| Compound | Space group | Functional | Result |
|---|---|---|---|
| KCaSb | Pnma | DFT (PBE) | D_calc 3.03 g/cm³; formation energy ΔE_cp relative to the most competing phases 5 meV atom⁻¹; cohesive energy E_c 2.63 eV atom⁻¹ |
| La2Ni3As4 | C222 | DFT (r2SCAN) | D_calc 7.45 g/cm³; cohesive energy E_c 4.67 eV atom⁻¹; total DOS at the Fermi energy 0.46 per eV per atom |
| Na4ReO4N | I4 | DFT (r2SCAN) | D_calc 4.72 g/cm³; cohesive energy E_c 4.44 eV atom⁻¹ |
| NdPaN2Se | P2/m | DFT (r2SCAN) | D_calc 8.42 g/cm³; formation energy ΔE_cp relative to the most competing phases -43 meV atom⁻¹ |